C19H14O2S3 in #2 was studied in r²SCAN+rVV10, where its hole effective mass at 9° from [1−11] equals 4.2 mₑ and its m_h at 14° to [100] equals 43 mₑ.
Within r²SCAN, RbCmW2O8 in #15 is found to have a m_h at 6° to [100] of 13 mₑ, a m*_h,b of 19 mₑ and a valence-band hole effective mass at an angle of 6° to the reciprocal axis c* of 36 mₑ.
C8H2Cl2N2O2 in #62 was studied in r²SCAN+rVV10, where its hole effective mass along [001] equals 3.9 mₑ, its m*_h,b equals 8.4 mₑ and its a-axis hole mass m_h,a equals 18 mₑ.
Within r²SCAN+rVV10, PbAuF5 in #15 is found to have a valence-band hole effective mass at an angle of 4° to the reciprocal axis c* of 1.1 mₑ, a m*_h,b of 2.9 mₑ and a m_h at 4° to [100] of 15 mₑ.
Rb2HgTiS4 in Fddd was studied in r²SCAN+rVV10, where its a-axis hole mass m_h,a equals 0.83 mₑ, its hole effective mass along [001] equals 1.0 mₑ and its m*_h,b equals 4.1 mₑ.
C10H16BrN2S4Sb in #2 was studied in r²SCAN+rVV10, where its effective mass of holes at 24° to the bc-plane normal equals 15 mₑ, its m_h* (23° from b*) equals 16 mₑ and its hole effective mass at 15° from [11−1] equals 28 mₑ.
Within r²SCAN+rVV10, MnC10O2N8H8 in P-1 is found to have a hole effective mass at 6° from [01−1] of 5.1 mₑ and a m_h* along [011] of 18 mₑ.
RbTlPuSe3 in P21/m was studied in r²SCAN+rVV10, where its hole effective mass at 4° from [101] equals 2.7 mₑ, its m*_h,b equals 3.7 mₑ and its hole effective mass at 16° from [10−1] equals 20 mₑ.
CH5NTeZn in #61 was studied in r²SCAN+rVV10, where its a-axis hole mass m_h,a equals 0.77 mₑ and its hole effective mass along [001] equals 1.4 mₑ.
C9H6BrNO2 in #14 was studied in r²SCAN+rVV10, where its m_h at 2° to [100] equals 4.5 mₑ, its valence-band hole effective mass at an angle of 2° to the reciprocal axis c* equals 11 mₑ and its m*_h,b equals 24 mₑ.
Within r²SCAN+U, Mn(PO4)(OH) in #2 is found to have an effective mass of holes at 13° to the bc-plane normal of 2.0 mₑ, a hole effective mass at 28° from [011] of 3.4 mₑ and a hole effective mass at 11° from [01−1] of 17 mₑ.
Tm2Cu(SO4)2(TeO3)2 in #2 was studied in r²SCAN, where its hole effective mass at 3° from [10−1] equals 26 mₑ.
Within r²SCAN+rVV10, K3Rh2Cl9 in #194 is found to have a m_h (∥ ab) of 7.6 mₑ and a hole effective mass along [001] of 5.7 mₑ.
Within r²SCAN+rVV10, C6H13FO5 in #4 is found to have a hole effective mass at 15° from [101] of 3.0 mₑ, a hole effective mass at 24° from [10−1] of 9.9 mₑ and a m*_h,b of 30 mₑ.
Within r²SCAN+rVV10, CsNaRuBr6 in #5 is found to have an a-axis hole mass m_h,a of 3.3 mₑ.
Cs2SrV2O7 in C2/c was studied in r²SCAN, where its m_h at 2° to [100] equals 5.9 mₑ and its m*_h,b equals 6.7 mₑ.
LaYCl6 in #148 was studied in r²SCAN+rVV10, where its m_h (∥ ab) equals 5.4 mₑ and its hole effective mass along [001] equals 4.7 mₑ.
Within r²SCAN, La6MnSn2S14 in #143 is found to have a m_h (∥ ab) of 5.7 mₑ and a hole effective mass along [001] of 5.9 mₑ.
C15H13ClN2S in #2 was studied in r²SCAN+rVV10, where its hole effective mass at 5° from [10−1] equals 3.4 mₑ and its m_h* (20° from b*) equals 12 mₑ.
Cs3Ge2Cl9 in #156 was studied in r²SCAN+rVV10, where its m_h (∥ ab) equals 1.6 mₑ and its hole effective mass along [001] equals 10 mₑ.
Within r²SCAN, LiMg4Ru2H13 in #194 is found to have a m_h (∥ ab) of 13 mₑ and a hole effective mass along [001] of 20 mₑ.
CuP10 in #2 was studied in r²SCAN+rVV10, where its m_h* (18° from b*) equals 0.56 mₑ, its hole effective mass at 5° from [10−1] equals 2.2 mₑ and its m_h at 31° to [100] equals 27 mₑ.
Bi2MnF8 in C2/m was studied in r²SCAN+U, where its hole effective mass at 33° from [101] equals 4.6 mₑ, its hole effective mass at 16° from [10−1] equals 18 mₑ and its m*_h,b equals 18 mₑ.
CmHPo in #187 was studied in r²SCAN, where its m_h (∥ ab) equals 0.48 mₑ and its hole effective mass along [001] equals 2.0 mₑ.